Simulation summary

Crystal	Symmetry	Case	Method	Remark	Defect formation energy [eV]
scandium rhodium germanide Sc4Rh7Ge6	Im-3m	neutral Ge vacancy (V_Ge), in the germanium-rich limit	r2SCAN meta-GGA	-	3.00
intermetallic Zn7Ga3	P-1	neutral Zn vacancy (V_Zn) (site 3 of 4), 30-atom cell, Ga-rich growth conditions	DFT (PBEsol)	-	0.36
ordered Cd0.2Hg0.8Se0.6Te0.4	Cm	neutral Te vacancy (V_Te) (next to 2 Cd and 2 Hg), relative to the pure elements, supercell of 30 atoms	DFT (PBEsol)	-	1.60
cubic SrMn7O12	-	neutral Sr vacancy (V_Sr), in the strontium-rich limit	r2SCAN+U	-	7.26
CaAs2O6	P-31m	neutral As vacancy (V_As), in the arsenic-rich limit	r2SCAN meta-GGA	-	9.97
Hf3TaNb3C7	Cm	neutral Nb vacancy (site 3 of 3), 42-atom cell, from the pure elements	MACE-MPA-0 (machine-learned potential)	-	6.29
Ti6ZnGa	P4/mmm	neutral Ti vacancy (next to 2 Ga, 8 Ti and 2 Zn), 32-atom cell, from the pure elements	HSE06 hybrid DFT	doubtful: it includes the strain energy of another functional's geometry	2.08
rubidium iridium fluoride Rb2IrF6	Fm-3m	neutral Rb vacancy (V_Rb), relative to the pure elements, supercell of 36 atoms	DFT (PBEsol)	-	4.33
Pb2Ti4O9F2	C2/m	neutral Pb vacancy (V_Pb), relative to the pure elements, supercell of 34 atoms	r2SCAN meta-GGA	-	5.25
intermetallic FeCoAl12	Amm2	neutral Co vacancy (V_Co), in the cobalt-rich limit	r2SCAN meta-GGA	-	2.48
intermetallic Pd3Au4AgSn8	P-3m1	neutral Ag antisite on the Au site (Ag_Au) (next to 2 Pd and 6 Sn), relative to the pure elements, supercell of 48 atoms	SOGGA	doubtful: it includes the strain energy of another functional's geometry	0.43
intermetallic La5Pd2Au	I4/mcm	neutral Pd vacancy (V_Pd), relative to the pure elements, supercell of 32 atoms	MS-B86bl	doubtful: it includes the strain energy of another functional's geometry	2.22